Computed values

A pair made of a germanium monovacancy and a hafnium-on-germanium substitution in alpha-quartz GeO<sub>2</sub> was studied in hybrid DFT (HSE06) (remark: the host may rearrange around Hf_Ge–v_Ge(+2); a lower state of Hf_Ge–v_Ge(+2) may be missing; shallow levels aren't counted), where its max. stable charge state equals 2 e. Within DFT (r2SCAN), Rh<sub>2</sub>GeSb in Pmc2<sub>1</sub> is found to have an average interband contribution to Im(ε) in the 800–2500 nm range of 13. barium zirconium oxide (Ba<sub>2</sub>Zr<sub>3</sub>O<sub>8</sub>) in C2/m was studied in DFT (r2SCAN), where its d<sub>NN</sub>(Zr–O) equals 2.06 Å and its d<sub>NN</sub>(Ba–O) equals 2.59 Å. tungsten molybdenum selenide (WMoSe<sub>4</sub>) in P-3m1 (for T = 600 K) was studied in r2SCAN+rVV10, where its phononic part of the thermal conductivity for heat flow along the crystallographic a axis equals 26 W m-1 K-1, its phonon thermal conductivity along b equals 26 W m-1 K-1 and its lattice part of the thermal conductivity along c equals 0.73 W m-1 K-1. Within GW (G₀W₀@PBE), SrNiTeO6 in P312 is found to have a calculated direct gap E<sub>g</sub>,dir of 2.655 eV. CoCr<sub>2</sub>SeS<sub>3</sub> in Imm2 was studied in DFT (r2SCAN), where its S 3p orbital occupancy per atom equals 4.8 and its occupied S 3p band center relative to the valence band maximum equals -3.50 eV. intermetallic ScZr<sub>2</sub>Zn in I4/mmm was studied in DFT (r2SCAN), where its electric field gradient (EFG) V<sub>zz</sub> at scandium nuclei equals 0.31 ×10²¹ V/m², its asymmetry parameter η of the Sc EFG tensor equals 0.00, its magnitude of C<sub>Q</sub>(Sc) equals 1.65 MHz, its highest nuclear quadrupole resonance frequency of scandium equals 0.355 MHz, its electric field gradient (EFG) V<sub>zz</sub> at zinc nuclei equals -2.23 ×10²¹ V/m² and its asymmetry parameter η of the Zn EFG tensor equals 0.00. ScSiS3 in R-3 was studied in SevenNet-0+D3(BJ) (machine-learned potential), where its cell volume per atom equals 20 Å³ per atom. CuCr3O8 in C2/m (at 300 K) was studied in r2SCAN+U, where its phonon frequency below which 50% of the heat is carried for a grain size of 100 nm equals 99 cm-1 and its phonon frequency below which 90% of the heat is carried for a grain size of 100 nm equals 316 cm-1. Within DFT (r2SCAN), Ni2AgAl3 in P4/mmm is found to have a plasma frequency of 6.66 eV, a r.m.s. Fermi speed of 8.56 ×10⁵ m/s, a ρλ of 9.74 ×10⁻¹⁶ Ω m², a ħω_p,min of 6.61 eV, a maximum plasma frequency of 6.69 eV and a product of resistivity and electron mean free path along the most favourable axis of 9.52 ×10⁻¹⁶ Ω m². Within EAM (force field), intermetallic FeNi<sub>7</sub> in Fm-3m (lattice parameters set to FePd<sub>7</sub> values) is found to have a min. optical phonon freq. at Γ (imag. as negative) of 46.54 cm-1. Within DFT (r2SCAN), SiO<sub>2</sub> in I4/mcm is found to have a valence-band hole effective mass within the ab plane of 7.3 m0 and a m*<sub>h</sub>,∥c of 1.2 m0. Within DFT (r2SCAN), yttrium scandium sulfide (Y<sub>3</sub>ScS<sub>4</sub>) in Cmmm is found to have an average Bader volume per Y atom of 15.1 Å3, an average Bader volume per Sc atom of 11.5 Å3 and an average Bader volume per S atom of 26.4 Å3. lanthanum palladium germanide (La<sub>2</sub>Pd<sub>3</sub>Ge<sub>2</sub>) in C2/m was studied in DFT (r2SCAN), where its wavelength of the dip in R(λ) equals 520 nm and its reflectivity at the bottom of the spectral dip equals 46 %. Within DFT (r2SCAN), intermetallic Ni<sub>3</sub>Pt<sub>3</sub>Sn<sub>2</sub> in Pmmm is found to have an avg. Bader charge (Ni) of 0.08 e, an avg. Bader charge (Pt) of -0.72 e and an avg. Bader charge (Sn) of 0.96 e. Within r2SCAN+U, MnBiCaO5 in #14 is found to have an electric field gradient (EFG) V<sub>zz</sub> at calcium nuclei of -2.29 ×10²¹ V/m², an asymmetry parameter η of the Ca EFG tensor of 0.66, a magnitude of C<sub>Q</sub>(Ca) of 2.26 MHz, a highest nuclear quadrupole resonance frequency of calcium of 0.462 MHz, an electric field gradient (EFG) V<sub>zz</sub> at bismuth nuclei of -64.4 ×10²¹ V/m² and an asymmetry parameter η of the Bi EFG tensor of 0.42.